{"formula": "sphalerite (ZnS)", "xc": "PET-OMat-S (machine-learned potential)", "lattice thermal conductivity (κ_xx + κ_yy + κ_zz)/3 at 300 K [W/(m·K)]": 34.98, "isotopically pure lattice thermal conductivity κ_pure at 300 K, averaged over x, y and z [W/(m·K)]": 39.12, "measured": "thermal conductivity = 27 W/(m K) (m-ZnS grade)"}